Computed values

With r²SCAN+U, we obtain for Rb2CoF6 [No. 225] a nearest neighbours (Co–F) of 1.79 Å and a nearest neighbours (Rb–F) of 2.99 Å.